{"formula": "melt-quenched amorphous Si0.41Na0.32Al0.27Ox", "xc": "r2SCAN+rVV10", "remark": "a learned potential made the glass; this method failed its lab check; its conductivities tend to be low", "diffuson thermal conductivity (Allen-Feldman) at 300 K [W/mK]": 0.820, "thermal diffusivity α at 300 K [mm²/s]": 0.419}
{"formula": "LiSbAt4", "sg": "C2/m", "xc": "r2SCAN+rVV10", "ΔE_hull [meV atom⁻¹]": 7, "ρ [g/cc]": 6.92, "formation energy with SOC [eV per atom]": -0.438}
{"formula": "TiNi5Zn4", "sg": "P4/mmm", "xc": "DFT-r2SCAN", "V/N [Å³/atom]": 12}
{"formula": "AuBr", "sg": "P42/ncm", "case": "at 300 K", "xc": "r2SCAN+rVV10", "a-axis lattice thermal conductivity of a single 100 nm grain [W/mK]": 1.0, "phonon thermal conductivity in the b direction inside one 100 nm grain [W/mK]": 1.0, "lattice thermal conductivity along the c axis within a single 100 nm grain [W/mK]": 0.23}